## CeCrOS2 [C2/m]
DFT (r2SCAN) results
interband imaginary permittivity ε″ at 0.5 eV: 3.9
interband imaginary permittivity ε″ at 0.75 eV: 2.7
interband imaginary permittivity ε″ at 1 eV: 1.8
interband imaginary permittivity ε″ at 1.25 eV: 0.63
interband imaginary permittivity ε″ at 1.5 eV: 1.6
interband imaginary permittivity ε″ at 2 eV: 4.7

## NbV$_{2}$W [Fm$\bar{3}$m, #225]
DFT (r2SCAN) results
interband imaginary permittivity ε″ at 3 eV: 22
interband imaginary permittivity ε″ at 5 eV: 20

## CaCuGa$_{2}$Pt [P4/nmm, #129]
DFT (r2SCAN) results
interband imaginary permittivity ε″ at 0.5 eV: 80
interband imaginary permittivity ε″ at 0.75 eV: 53
interband imaginary permittivity ε″ at 1 eV: 43
interband imaginary permittivity ε″ at 1.25 eV: 36
interband imaginary permittivity ε″ at 1.5 eV: 27
interband imaginary permittivity ε″ at 2 eV: 12

## Mo$_{5}$Ta$_{7}$ [Cmmm, #65]
DFT (r2SCAN) results
interband imaginary permittivity ε″ at 3 eV: 20
interband imaginary permittivity ε″ at 5 eV: 17

## La$_{2}$Pt$_{2}$Zn$_{3}$ [C2/m, #12]
DFT (r2SCAN) results
interband imaginary permittivity ε″ at 3 eV: 9.7
interband imaginary permittivity ε″ at 5 eV: 6.9

## Zr4Ir3 [R-3m]
DFT (r2SCAN) results
interband imaginary permittivity ε″ at 3 eV: 12
interband imaginary permittivity ε″ at 5 eV: 15

## Cd$_{2}$GaPt$_{3}$ [R$\bar{3}$m, #166]
DFT (r2SCAN) results
interband imaginary permittivity ε″ at 0.5 eV: 30
interband imaginary permittivity ε″ at 0.75 eV: 19
interband imaginary permittivity ε″ at 1 eV: 31
interband imaginary permittivity ε″ at 1.25 eV: 46
interband imaginary permittivity ε″ at 1.5 eV: 30
interband imaginary permittivity ε″ at 2 eV: 21

## TaNb2Pd [Cmmm]
DFT (r2SCAN) results
interband imaginary permittivity ε″ at 3 eV: 16
interband imaginary permittivity ε″ at 5 eV: 14

## MoN$_{2}$V [P6$_{3}$/mmc, #194]
DFT (r2SCAN) results
interband imaginary permittivity ε″ at 3 eV: 14
interband imaginary permittivity ε″ at 5 eV: 10

## Hf4GaGe [I422]
DFT (r2SCAN) results
interband imaginary permittivity ε″ at 0.5 eV: 56
interband imaginary permittivity ε″ at 0.75 eV: 28
interband imaginary permittivity ε″ at 1 eV: 22
interband imaginary permittivity ε″ at 1.25 eV: 21
interband imaginary permittivity ε″ at 1.5 eV: 16
interband imaginary permittivity ε″ at 2 eV: 13

## Al$_{3}$MoSc$_{4}$ [I4/mmm, #139]
DFT (r2SCAN) results
interband imaginary permittivity ε″ at 0.5 eV: 54
interband imaginary permittivity ε″ at 0.75 eV: 48
interband imaginary permittivity ε″ at 1 eV: 29
interband imaginary permittivity ε″ at 1.25 eV: 16
interband imaginary permittivity ε″ at 1.5 eV: 14
interband imaginary permittivity ε″ at 2 eV: 25

## Au$_{2}$BiInSn [C2/m, #12]
r²SCAN+rVV10 results
interband imaginary permittivity ε″ at 3 eV: 11
interband imaginary permittivity ε″ at 5 eV: 4.2